DFT results

hexagonal Nb3S4(11-20) on α-GaGeTe(0001)
functional: r²SCAN+rVV10
remark: this method failed a lab check: work of separation
work of interfacial separation: 0.27 J m-2